First-principles data

Task: estimate the r²SCAN+rVV10 result for La2BiSbTe2 in P-4m2.
Answer: formation energy -1.47 eV/atom

Task: estimate the r²SCAN result for SrVCoP2 in I-4m2 (remark: doubtful: it includes the strain energy of another functional's geometry).
Answer: formation energy -0.91 eV/atom

Task: estimate the r²SCAN result for tetragonal Zn5Al4 intermetallic in I4/mmm.
Answer: formation energy 0.05 eV/atom

Task: estimate the PBEsol result for tetragonal Rh5Au intermetallic in P4/mmm.
Answer: formation energy 0.07 eV/atom

Task: estimate the r²SCAN result for rhombohedral Ti4Co6Rh2In3Ga in R-3m.
Answer: formation energy -0.43 eV/atom

Task: estimate the PBEsol+D3(BJ) result for tetragonal Al2Te5 (aluminum telluride) in I4/m.
Answer: formation energy -0.26 eV/atom

Q: What does r²SCAN give for tetragonal La2Cu4AgGe3 (lanthanum copper silver germanide) in P-4m2?
A: The formation energy is -0.48 eV/atom.

Q: What does r²SCAN give for orthorhombic Hf2PbSiO8 in Cmm2?
A: The formation energy is -2.80 eV/atom.

Q: What does r²SCAN+D3(BJ) give for tetragonal MgTi2Cu3 intermetallic in P4/mmm?
A: The formation energy is -0.08 eV/atom.

Task: estimate the r²SCAN result for Mn2Rh3Sn in Cmmm.
Answer: formation energy -0.53 eV/atom

Task: estimate the r²SCAN+rVV10 result for orthorhombic K7O2I3 in Cmmm.
Answer: formation energy -1.48 eV/atom

Q: What does r²SCAN give for orthorhombic Hf2Fe3Ga4 intermetallic in Fmmm?
A: The formation energy is -0.35 eV/atom.

Task: estimate the PET-OMat-S (machine-learned potential) result for LiAlSe2 in R-3m.
Answer: formation energy -1.01 eV/atom

Task: estimate the r²SCAN+U result for triclinic PuVO3 (plutonium vanadium oxide) in P-1.
Answer: formation energy -3.09 eV/atom

Q: What does r²SCAN give for Y2RhAgGa4 in Amm2?
A: The formation energy is -0.68 eV/atom.

Task: estimate the r²SCAN+rVV10 result for monoclinic TbBiCl6 (terbium bismuth chloride) in C2.
Answer: formation energy -1.94 eV/atom

Task: estimate the SevenNet-0 (machine-learned potential) result for monoclinic In5Ga3Sb8 (indium gallium antimonide) in C2/m.
Answer: formation energy 0.00 eV/atom

Q: What does r²SCAN give for AgGeSbSe3 in P31?
A: The formation energy is -0.21 eV/atom.

Q: What does r²SCAN give for orthorhombic Mg2MnB6 (magnesium manganese boride) in Pbam?
A: The formation energy is -0.27 eV/atom.

Q: What does PBEsol give for tetragonal Mg2ZrCu4Ge (magnesium zirconium copper germanide) in P4/mmm?
A: The formation energy is -0.06 eV/atom.

Task: estimate the r²SCAN result for tetragonal TbRh2Si2 (terbium rhodium silicide) in I4/mmm.
Answer: formation energy -1.20 eV/atom

Q: What does r²SCAN+rVV10 give for triclinic Ag4MnO3S in P1?
A: The formation energy is -0.90 eV/atom.

Task: estimate the r²SCAN+D3(BJ)-ATM result for monoclinic RbAuTeSe2 in C2/c.
Answer: formation energy -0.54 eV/atom

Q: What does LDA give for orthorhombic Zr2Si2CGe3 in Cmm2 (remark: doubtful: it includes the strain energy of another functional's geometry)?
A: The formation energy is 0.09 eV/atom.